| Compound | Space group | Method | Result |
|---|---|---|---|
| CuZr₂S₄ | Fd-3m, No. 227 | r²SCAN | resistivity ρ at 300 K 63.0 micro-ohm cm |
| Hf₂N₂Se | P6₃/mmc, No. 194 | r2SCAN shifted to the HSE06 gap | static index of refraction (electronic only) 2.82; optical permittivity ε_opt 7.98; RI at 589 nm 2.98; optical anisotropy Δn in the long-wavelength limit 0.107; refractive-index anisotropy at 589 nm 0.122; direct-transition absorption onset at α = 1 × 10⁴ cm⁻¹ 3.56 eV |
| Mg₂ZrRh₃ | P4/mmm, No. 123 | r²SCAN | spectral width of the hyperbolic regime 0.00 eV; interband ε_2 averaged over 800–2500 nm 38 |
| C₄H₁₄B₅NO₁₁ | P-1, No. 2 | r2SCAN+rVV10 | main component V_zz of the EFG tensor at N -2.07 ×10²¹ V/m²; electric field gradient asymmetry η at the nitrogen nucleus 0.82; magnitude of C_Q(N) 1.03 MHz; highest nuclear quadrupole resonance frequency of nitrogen 0.979 MHz |